First-principles data

Crystal	Space group	Method	Result
rhombohedral Rb4LaAc3S8	R-3m	r2SCAN+rVV10	DOS effective mass m_d* of the conduction band 0.98 m₀; 300 K effective density of conduction-band states N_C 2.4e+19 cm^-3; energy of the next conduction band above the lowest one 0.02 eV; hole eff. mass 2.5 m₀; density-of-states mass m_d* for holes 5.5 m₀; effective density of states in the valence band at room temperature 3.3e+20 cm^-3
Cs2CdBr3Cl	Immm	r2SCAN+rVV10	DOS effective mass m_d* of the conduction band 0.48 m₀; 300 K effective density of conduction-band states N_C 8.3e+18 cm^-3; energy of the next conduction band above the lowest one 2.29 eV; hole eff. mass 2.4 m₀; density-of-states mass m_d* for holes 6.5 m₀; effective density of states in the valence band at room temperature 4.1e+20 cm^-3
orthorhombic CrO(PO4)	Pnma	r2SCAN+U	DOS effective mass m_d* of the conduction band 8.8 m₀; 300 K effective density of conduction-band states N_C 6.6e+20 cm^-3; energy offset of the next same-spin conduction band 0.00 eV; hole eff. mass 4.0 m₀; density-of-states mass m_d* for holes 5.4 m₀; effective density of states in the valence band at room temperature 3.1e+20 cm^-3
Tl3PaV2Se6	C2/m	r2SCAN+rVV10	DOS effective mass m_d* of the conduction band 0.95 m₀; 300 K effective density of conduction-band states N_C 2.3e+19 cm^-3; energy offset of the next same-spin conduction band 0.26 eV; hole eff. mass 8.2 m₀; density-of-states mass m_d* for holes 8.9 m₀; effective density of states in the valence band at room temperature 6.7e+20 cm^-3